Na2Al2O(BO3)2 (space group P312, No. 149)
functional: DFT-r2SCAN
electronic dielectric constant: 2.39
lowest optical phonon frequency: -26 cm⁻¹
max. Gamma-point phonon frequency (incl. LO/TO splitting): 1416 cm⁻¹